Computed values

monoclinic Zn₂HgS₂Se (Cm, no. 8) / DFT-LDA / unit cell volume 258.3 Å³ / number of atoms in the cell 12
orthorhombic Au₂AgCa₃PSb₂ (Amm2, no. 38) / BEEF-vdW / unit cell volume (Z = 2) 433.7 Å³
tetragonal Rb₃CsSe₂ (P4̄m2, no. 115) / N12 / unit cell volume 270.5 Å³ / number of atoms in the cell 6
orthorhombic Os₃O₃Br₄Cl₂ (Immm, no. 71) / optB86b-vdW / unit cell volume (Z = 2) 484.6 Å³
rhombohedral CdPdScBa (R3m, no. 160) / GAM (remark: doubtful: it relaxed to a cell whose proportions differ from the given one's by over 8%) / unit cell volume (hexagonal axes, 12 atoms) 363.3 Å³ / volume per atom 30.28 Å³
tetragonal SnSrO₃ (P4/mbm, no. 127) / MACE-MPA-0 (machine-learned potential) / unit cell volume (Z = 2) 137.2 Å³
Na4HgP2 (R-3m) / PET-OMat-S (machine-learned potential) / unit cell volume (hexagonal axes) 560.1 Å³ / number of atoms in the cell 21
rhombohedral BiSb₃Se₆ (R3m, no. 160) / revPBE+D3 / unit cell volume (hexagonal axes) 844.7 Å³ / number of formula units Z 3 / volume per atom 28.16 Å³
orthorhombic TaYO₄ (Cmmm, no. 65) / SevenNet-0 (machine-learned potential) / unit cell volume (Z = 2) 164.3 Å³
Li2RhPtGa4 (R-3m) / PET-MAD-S 1.6 (machine-learned potential) / unit cell volume (hexagonal axes) 334.2 Å³ / number of formula units Z 3 / volume per atom 13.93 Å³
Cr3Ir (Pm-3n) / optB88-vdW / unit cell volume 99.50 Å³ / number of atoms in the cell 8
orthorhombic Cs₃RbSO₄Te (Pmc2₁, no. 26) / HSE06 hybrid DFT / unit cell volume (Z = 2) 592.4 Å³
tetragonal In₃MgSc₄ (I4/mmm, no. 139) / r2SCAN meta-GGA / unit cell volume 358.1 Å³ / number of atoms in the cell 16
cubic CrTi₆Te (Pm3̄, no. 200) / r2SCAN meta-GGA / unit cell volume 137.8 Å³ / number of formula units Z 1
LaYGa2O6 (Pmn21) / r2SCAN meta-GGA / unit cell volume 229.0 Å³ / number of atoms in the cell 20
rhombohedral FeTi₂LaO₆ (R3, no. 146) / OFR2 / unit cell volume (hexagonal axes, 30 atoms) 337.5 Å³
β-quartz GeO2 (P6222) / WC / unit cell volume (Z = 3) 148.2 Å³
USn3 (Pm-3m) / r2SCAN meta-GGA / unit cell volume 102.0 Å³ / number of atoms in the cell 4
Mn2C (Pnnm) / MACE-MPA-0 (machine-learned potential) / unit cell volume 56.20 Å³ / number of formula units Z 2
trigonal Al₄Ga₂SbAs₅ (P3m1, no. 156) / DFT (PBE) / unit cell volume (12 atoms) 301.8 Å³
CoCuO4 (I41md) / PET-OMat-S (machine-learned potential) / unit cell volume 225.8 Å³ / number of atoms in the cell 24
cubic BiPbAu (F4̄3m, no. 216) / MS0 / unit cell volume 331.2 Å³ / number of formula units Z 4
Ag2O3 (Fdd2) / r2SCAN meta-GGA / unit cell volume (Z = 8) 500.4 Å³
y-Y₂Si₂O₇ / r²SCAN+D3(BJ) / unit cell volume (22 atoms) 279.8 Å³
trigonal ZnHg₂SnTe₄ (P3m1, no. 156) / r²SCAN0 / unit cell volume (Z = 1) 282.4 Å³ / volume per atom 35.31 Å³
rhombohedral CuLiF₂ (R3̄m, no. 166) / r²SCAN+rVV10 / unit cell volume (hexagonal axes) 121.7 Å³ / number of formula units Z 3 / volume per atom 10.14 Å³
rhombohedral HgPbSeTe (R3m, no. 160) / rSCAN / unit cell volume (hexagonal axes, 12 atoms) 459.6 Å³ / volume per atom 38.30 Å³
tetragonal SnSiC₂ (P4̄m2, no. 115) / DFT (PBE) / unit cell volume 52.72 Å³ / number of formula units Z 1 / volume per atom 13.18 Å³
hexagonal HfLaGe₃ (P6₃/mmc, no. 194) / PET-MAD-S 1.6 (machine-learned potential) / unit cell volume 217.6 Å³ / number of atoms in the cell 10
rhombohedral Ti₁₁Cu₄S₂₄ (R3̄, no. 148) / HSE06 hybrid DFT / unit cell volume (hexagonal axes, 117 atoms) 2188 Å³
orthorhombic BeTiB (Imma, no. 74) / DFT (PBE) / unit cell volume 118.4 Å³ / number of atoms in the cell 12 / volume per atom 9.870 Å³
hexagonal WTaHfC (P6̄m2, no. 187) / MACE-MPA-0 (machine-learned potential) / unit cell volume (8 atoms) 120.9 Å³ / volume per atom 15.12 Å³